First-principles data

[r²SCAN+rVV10] Ga2Te [Pm]: V/N = 26 A^3/atom
[rVV10] monoclinic ordered Zr0.5Ti0.5F2 [Pm]: V/N = 13 A^3/atom